DFT results

crystal & space group & case & functional & net spin moment [μ_B/atom] \\
\hline
NaLiNb$_2$O$_6$ & No. 163 & - & r2SCAN & 0.00 \\
HfCuGe & No. 62 & - & r2SCAN & 0.00 \\
CaCu4Sn & F-43m & - & r2SCAN & 0.00 \\
BiScKr2F6 & Fm-3m & - & r2SCAN & 0.00 \\
P$_8$S$_{19}$ & No. 146 & - & r2SCAN+D4 & 0.00 \\
Ba2Sn2Te3 & P-3m1 & - & vdW-DF3-opt2 & 0.00 \\
Pd$_2$MnIn & No. 225 & - & r2SCAN & 1.11 \\
YNbO$_4$ & No. 13 & - & r2SCAN & 0.00 \\
CaRh$_3$Si$_2$ & No. 74 & - & r2SCAN & 0.00 \\
SrZrSe$_2$S & No. 62 & - & r2SCAN+rVV10 & 0.00 \\
HfTaCN & P4/mmm & - & r2SCAN & 0.00 \\
HgSe & No. 84 & - & r2SCAN+rVV10 & 0.00 \\
SrCaMg$_2$Si$_2$ & No. 26 & - & r2SCAN & 0.00 \\
vacancy-ordered double perovskite Cs$_2$MoCl$_6$ & - & - & PBE & 0.22 \\
La$_3$BS$_6$ & No. 36 & - & r2SCAN & 0.00 \\
NaSrCuC$_4$ & No. 160 & - & r2SCAN & 0.00 \\
Re2Ru5B13 & P-6m2 & - & r2SCAN & 0.00 \\
BaAu$_2$S$_2$ & No. 141 & - & r2SCAN & 0.00 \\
Mg4VN4 & P-43m & -1.2% biaxial strain in the (001) plane & LDA & 0.11 \\
RuAl$_2$ & No. 139 & - & PBEsol & 0.00 \\
LiCuMgTe$_2$ & No. 156 & - & PBE & 0.00 \\
BaMgHg$_2$ & No. 123 & - & r2SCAN+rVV10 & 0.00 \\
SrPtN & No. 139 & - & r2SCAN & 0.00 \\
BaAuSn & No. 189 & - & PBE & 0.00 \\